DFT results

| Crystal | Space group | Method | Remark | Surface energy per unit area [J/m2] |
|---|---|---|---|---|
| (001) Sc3AsTe surface | P2_1/m, No. 11 | r2SCAN+rVV10 | - | 1.0 |
| (11-2) Ag4MgCd8In3Se15I surface | Pm, No. 6 | r2SCAN | - | 0.4 |
| (001) LiIn3GaP3TeS surface | Imm2, No. 44 | r2SCAN+rVV10 | may be polar | 0.8 |
| (10-12) LaCrTeO6 surface | P-31c, No. 163 | r2SCAN | - | 1.2 |